DFT results

[DFT (r2SCAN)] cubic perovskite CsCaF₃ [Pm3̄m, #221]: unit cell volume = 92.47 Å³, number of formula units Z = 1, volume per atom = 18.49 Å³
[r2SCAN+rVV10] LiInAlSbO6 [Pna21]: cell volume (Z = 4) = 441.2 Å³
[r2SCAN+rVV10] CsBaBi [Pnma, #62]: cell volume = 591.5 Å³, number of formula units Z = 4, volume per atom = 49.29 Å³
[hybrid DFT (HSE06)] CoNiZn₂ [P4/mmm, #123]: conventional cell volume (Z = 1) = 46.57 Å³
[HISS] WPd₄ [R3̄m, #166]: conventional cell volume (hexagonal axes, 15 atoms) = 224.5 Å³
[hybrid DFT (HSE06)] rock salt BaS: unit cell volume = 263.2 Å³, number of atoms in the cell = 8
[DFT (PBEsol)] NbO [Pm-3m]: unit-cell volume = 73.57 Å³, number of formula units Z = 3, volume per atom = 12.26 Å³
[r2SCAN+U] CsFeO [I4/mmm, #139]: conventional cell volume (Z = 8) = 638.9 Å³
[DFT (r2SCAN)] Ca₂LaAg₃ [Cmmm, #65]: unit cell volume (12 atoms) = 310.7 Å³
[PET-OMAD-S+D3(BJ) (machine-learned potential)] β-Ga2O3 [C2/m]: unit cell volume = 208.2 Å³, number of formula units Z = 4
[DFT (r2SCAN)] Hg3SnS4 [Pm-3m]: unit-cell volume (8 atoms) = 174.2 Å³
[DFT (LDA)] Al₄PAsSb₂ [Pmm2, #25]: unit-cell volume = 196.4 Å³, number of atoms in the cell = 8, volume per atom = 24.55 Å³
[DFT (LDA)] IrPt2NiSi4 [Pm]: cell volume V (Z = 1) = 109.7 Å³
[MACE-MPA-0 (machine-learned potential)] GeSi11 [P3m1]: volume of the conventional unit cell = 247.7 Å³, number of formula units Z = 1
[DFT (PBEsol)] KRb₃Li₄Te₄ [Fmm2, #42]: cell volume V = 1483 Å³, number of formula units Z = 4, volume per atom = 30.90 Å³
[DFT (r2SCAN)] zinc-blende GaP [F-43m]: unit-cell volume = 161.7 Å³, number of atoms in the cell = 8
[DFT (PBE)] RhRuAl₂ [P4/mmm, #123]: cell volume (Z = 1) = 53.96 Å³
[DFT (r2SCAN)] Al₂HfN₃ [P3m1, #156]: unit cell volume = 781.9 Å³, number of atoms in the cell = 72, volume per atom = 10.86 Å³
[vdW-DF-cx] zinc-blende BeS [F-43m]: unit cell volume = 115.1 Å³, number of atoms in the cell = 8
[DFT (PBEsol)] FeCuSbAs [P3m1]: unit-cell volume = 64.22 Å³, number of formula units Z = 1, volume per atom = 16.05 Å³
[PBE+D3(BJ)] W₂S₃Se [P3m1, #156]: unit-cell volume (12 atoms) = 215.9 Å³
[DFT (PBEsol)] MnAgGa₂ [P4/mmm, #123]: volume of the conventional unit cell = 57.80 Å³, number of atoms in the cell = 4, volume per atom = 14.45 Å³
[MACE-MPA-0 (machine-learned potential)] FeIr₂ [P3̄m1, #164]: cell volume V = 41.17 Å³, number of atoms in the cell = 3
[DFT (PBEsol)] HfMoSi₄ [P4/mmm, #123]: volume of the unit cell = 86.71 Å³, number of formula units Z = 1, volume per atom = 14.45 Å³